Task: estimate the r2SCAN+rVV10 result for O3 Sr1 Zr1 [R-3, rhombohedral].
Answer: cell volume (hexagonal axes) 445.0 Å³ and number of formula units Z 6

Task: estimate the r²SCAN result for KLiCd3O4 [Cm].
Answer: cell volume (18 atoms) 272.9 Å³

Task: estimate the HSE12 result for Cu2 Sn1 Zr1 [Fm-3m, cubic].
Answer: cell volume 263.7 Å³, number of atoms in the cell 16 and volume per atom 16.48 Å³

Q: What does r²SCAN give for Al9 Cu2 [P21/c, monoclinic]?
A: The cell volume is 340.0 Å³ and the number of formula units Z is 2.

Q: What does MACE-MPA-0 (machine-learned potential) give for Mn1 O6 Sr2 Zr1 [Fm-3m, cubic] (remark: not the ground state)?
A: The cell volume (Z = 4) is 515.6 Å³.

Q: What does r²SCAN give for Pt5 Ti2 V1 [P4/mmm, tetragonal]?
A: The cell volume (Z = 1) is 120.8 Å³ and the volume per atom is 15.10 Å³.

Q: What does r²SCAN give for Al5N2SbP2 [Cm]?
A: The cell volume is 336.8 Å³ and the number of formula units Z is 2.

Task: estimate the r²SCAN result for α-NiS [P63/mmc, hexagonal].
Answer: cell volume 52.68 Å³ and number of atoms in the cell 4

Q: What does r²SCAN give for SrV4O10 [P-1]?
A: The cell volume (Z = 2) is 383.1 Å³ and the volume per atom is 12.77 Å³.

Task: estimate the r2SCAN+SOC result for Ba2Cu2BiSb [P-4m2].
Answer: cell volume (12 atoms) 361.2 Å³ and volume per atom 30.10 Å³

Q: What does r²SCAN give for Mn1 Ni1 V6 [Pm-3, cubic]?
A: The cell volume is 101.3 Å³, the number of formula units Z is 1 and the volume per atom is 12.66 Å³.

Q: What does r²SCAN give for Pt1 Re2 [Pnma, orthorhombic]?
A: The cell volume (12 atoms) is 176.0 Å³.